DFT results

compound, symmetry, case, theory, ZPL energy for hole capture by the 0 charge state [eV]
ZrF4, P21/c, "F vacancy, site 4e at 0.14 0.66 0.52", r2SCAN with HSE06 band edges, 6.98